Computed values

Q: What does r²SCAN give for TaCaSbO6 (P-31c, No. 163) (at 300 K)?
A: The wavenumber below which vibrational modes carry 50% of the heat current is 58 cm⁻¹ and the wavenumber below which vibrational modes carry 90% of the heat current is 172 cm⁻¹.